Calculated properties

crystal & symmetry & method & cell volume V [Å³] & number of formula units Z \\
\hline
Hf2Ta6C6N3 & C2/m, no. 12 & DFT (r2SCAN) & 793.6 & 4 \\